[r²SCAN] LaPt3Ga4(100) slab (space group #123), terminated by half a plane of Pt2Ga2, with LaPtGa2 beneath: mean in-plane tensile surface stress = 0.3 N/m
[r2SCAN+rVV10] C7H5NdO7S (space group #2): B/G = 2.68, longitudinal sound velocity vL = 5.02 km s⁻¹, transverse sound velocity = 2.51 km s⁻¹, average elastic wave velocity vm = 2.81 km s⁻¹, TD = 380 K, minimum lattice thermal conductivity = 1.2 W m⁻¹ K⁻¹
[HSE06] ZnSe1−xSx (x = 0.636) (space group #216), random-alloy phase: calculated Eg = 2.93 eV
[HSE06 + spin-orbit coupling] Mo3Se4S2 (space group P3m1), holes: thermopower at 600 K for a doping level of 1e+18 cm⁻³ = 633 μV/K, thermopower at 600 K for a doping level of 1e+19 cm⁻³ = 439 μV/K, thermopower at 600 K for a doping level of 1e+20 cm⁻³ = 243 μV/K, thermopower at 600 K for a doping level of 1e+21 cm⁻³ = 84 μV/K